Calculated properties

α-Na2UO4(0 1 0) surface by r2SCAN -> adsorption energy of H on an anion -0.29 eV